When cubic Sr8MnFe7O24 in Pm-3m, cubic is calculated with r²SCAN+U, the enthalpy of formation is -2.27 eV per atom. We ran r²SCAN+U on FeGeO3 clinopyroxene in C2/c and found that its enthalpy of formation is -1.77 eV per atom.